Calculated properties

Within PBEsol+DMFT, CdNi4Ca4 (space group C2/m, monoclinic) is found to have an electronic specific-heat coefficient γ of 13.122 mJ/(mol K²).

Zr2TiSe3Te3 (space group P3m1) (at 4.5 GPa) was studied in PBEsol+DMFT, where its electronic specific-heat coefficient γ equals 6.345 mJ/(mol K²).